Calculated properties

Task: estimate the HSE06 result for SrZn2N2 (No. 164).
Answer: unit cell volume 67.20 Å³, number of atoms in the cell 5 and volume per atom 13.44 Å³

Task: estimate the r2SCAN+rVV10 result for Cs3Au2I (Cmmm).
Answer: unit cell volume 486.4 Å³, number of atoms in the cell 12 and volume per atom 40.53 Å³

Task: estimate the r2SCAN result for Ag2PbSeTe2 (No. 36).
Answer: unit cell volume (24 atoms) 785.8 Å³

Task: estimate the r2SCAN+U result for AgFePdF6 (Pmma).
Answer: unit cell volume (18 atoms) 265.1 Å³ and volume per atom 14.73 Å³